DFT results

DFT (r2SCAN) gives Fe$_2$Co$_4$AlSi (R$\bar{3}$m) a local magnetic moment on Fe of 3.01 μ_B and a local magnetic moment on Al of -0.07 μ_B.
DFT (r2SCAN) gives La$_7$VO$_7$Se$_5$ (Cmcm) a local magnetic moment on V of 1.51 μ_B.